Simulation summary

melilite-type ZnCa2Ge2O7 by HSE → magnetic moment 0.00 μB/formula unit
Li4CuFeO4 [P2/m] by revPBE (remark: another spin order may be lower) → net magnetic moment 2.25 μB/formula unit
GaCo3Mn3Ge [P4mm] by PW91 (remark: another spin order may be lower) → net moment 9.39 μB/formula unit
Li2O (lithium oxide) [P63mc] by r²SCAN → net moment 0.00 μB/formula unit
Mo5OsLi12O24 [P1] by HSE (remark: the magnetic order is undecided) → net magnetisation per formula unit 2.00 Bohr magnetons
NiPd [P63/mmc] by GGA-PBE (remark: another spin order may be lower) → magnetic moment per formula unit 1.03 μB
SOF2 (thionyl fluoride) [Pca21] by HSE06+D3 → magnetic moment 0.00 μB per formula unit
A-gadolinium oxide by PBEsol+SOC (remark: other calculations of this phase find no net moment) → total magnetic moment per formula unit 13.91 μB
YRhBi [F-43m] by r²SCAN → net moment per formula unit 0.00 μB
ReMoTe4 [P-6m2] by r²SCAN (remark: another spin order may be lower) → net moment per formula unit 0.95 μB
Ba3AcAl8 [Pmma] by r²SCAN → magnetic moment 0.00 μB/formula unit
Pb2BrCl3 [P-4m2] by r²SCAN → magnetic moment per formula unit 0.00 μB